r²SCAN run on BaTaRuAs2 (I-4m2, no. 119) finished: plasma frequency ωp = 2.94 eV, vF,rms = 3.62 ×10⁵ m/s, electrical resistivity times electron MFP = 22.0 ×10⁻¹⁶ Ω m², min. plasma freq. = 1.17 eV, maximum plasma frequency = 3.51 eV, product of resistivity and electron mean free path along the most favourable axis = 15.8 ×10⁻¹⁶ Ω m²
r²SCAN run on Sc4AsTe3 (Cmmm, no. 65) finished: real relative permittivity (n² − k²) at 633 nm = 4.2, ε2 at 633 nm = 6.1
r²SCAN run on Ba2Ga4SnGe3 (P-4m2) finished: absorption cross section per unit volume of a small sphere in water from 400 to 700 nm = 11 μm²/μm³, absorption cross section per unit volume of a small sphere in water from 700 to 1350 nm = 4.6 μm²/μm³
r²SCAN run on Mg2PdGa8 (P4/mmm, no. 123) finished: average Bader volume of Mg = 6.2 Å³, average Bader volume of Pd = 19.6 Å³, average Bader volume of Ga = 20.2 Å³
r²SCAN run on AgBF4 (Pnma, no. 62), (100) facet, top layer F, then 2 F (out of 3 F), B, F (out of 3 F), Ag and F, from the bulk band edges finished: surface ionization potential = 9.2 eV
r²SCAN run on Ti4FePt5 (P4/mmm, no. 123) finished: partial DOS of Ti 3d states at EF per eV and Ti atom = 1.17, partial DOS of Fe 3d states at EF per eV and Fe atom = 1.05, partial DOS of Pt 5d states at EF per eV and Pt atom = 0.25
r²SCAN run on WCr2Ni9 (P4/mmm) finished: unscreened Drude ħω_p = 2.83 eV, minimum Drude plasma frequency over polarization directions = 2.00 eV, energy of the lowest plasmon mode = 12.95 eV, solar absorptance αs (opaque) = 35 %, luminous transmittance T_lum for a 10 nm thin film = 11 %, energy width ΔE of the hyperbolic window = 0.00 eV
r²SCAN run on VFe2 (I4/mmm, no. 139) finished: interband imaginary permittivity ε″ at 3 eV = 27, interband imaginary permittivity ε″ at 5 eV = 7.9